Computed values

* Ti$_{3}$Ni$_{3}$Te$_{2}$O$_{16}$ (Cm): r2SCAN+U modulus of elasticity in shear 58.4 GPa, Young's modulus E 151 GPa, Poisson coefficient 0.29, theoretical density 5.02 g/cm3, bulk modulus 119 GPa, universal anisotropy factor A$_{U}$ 0.28
* PaCa$_{2}$Li$_{3}$S$_{6}$ (C2/m): DFT (r2SCAN) modulus of elasticity in shear 22.6 GPa, Young's modulus E 57.1 GPa, Poisson coefficient 0.26, theoretical density 3.47 g/cm3, bulk modulus 39.2 GPa, universal anisotropy factor A$_{U}$ 1.1
* Ca3PI3 (I4132): r2SCAN+rVV10 modulus of elasticity in shear 19.4 GPa, Young's modulus E 47.1 GPa, Poisson coefficient 0.22, theoretical density 3.83 g/cm3, bulk modulus 27.6 GPa, universal anisotropy factor A$_{U}$ 0.16
* FeZnMg$_{6}$O$_{8}$ (Cmmm): r2SCAN+U modulus of elasticity in shear 94.7 GPa, Young's modulus E 240 GPa, Poisson coefficient 0.27, theoretical density 4.32 g/cm3, bulk modulus 172 GPa, universal anisotropy factor A$_{U}$ 1.5